First-principles data

strontium palladium tin germanide Sr$_{3}$PdSn$_{3}$Ge$_{2}$ (P-62m) by r2SCAN => germanium 4s occupation number per atom 1.7, Ge 4s-band center vs. E$_{F}$ (occupied states) -8.13 eV, germanium 4p occupation number per atom 3.4, Ge 4p-band center vs. E$_{F}$ (occupied states) -2.05 eV
lithium uranium nitride Li$_{3}$UN$_{3}$ (I4mm) by HSE06 => net magnetic moment μ 0.0 μB per atom
VMoPd$_{4}$ intermetallic (Pmmm) by r2SCAN => stiffness coefficient c$_{11}$ 349 GPa, stiffness coefficient c$_{12}$ 168 GPa, stiffness coefficient c$_{13}$ 91.0 GPa, stiffness coefficient c$_{22}$ 296 GPa, stiffness coefficient c$_{23}$ 177 GPa, stiffness coefficient c$_{33}$ 360 GPa
Al2 N1 O1 Ti4 (P-3m1) by r2SCAN => imaginary dielectric function ε$_{2}$ (interband only) at 3 eV 13, imaginary dielectric function ε$_{2}$ (interband only) at 5 eV 12